First-principles data

compound; space group; system; method; result
TaN(11-20) (P-6m2) with a fluorite-type PrH2(111) overlayer; -; -; r2SCAN+rVV10; "ideal work of separation (W_sep) 2.15 J/m2; minimum distance across the interface d_min 1.96 Å; ΔΦ (PrH2 relative to TaN) -1.74 eV"
Y4Ga2O; P21/m; (11-1) surface; DFT (PBEsol); γ_surf 1.16 J/m2
Ni6RuV2; No. 12; -; r2SCAN meta-GGA; "minimum V–Ni interatomic distance 2.45 Å; shortest Ni–Ni distance 2.47 Å; minimum V–Ru interatomic distance 2.51 Å"
Ba3Rh2Zn4; No. 12; -; r2SCAN meta-GGA; "Ba-5d N(EF) per eV per Ba atom 0.54; Rh-4d N(EF) per eV per Rh atom 0.36; Zn-3d N(EF) per eV per Zn atom 0.007"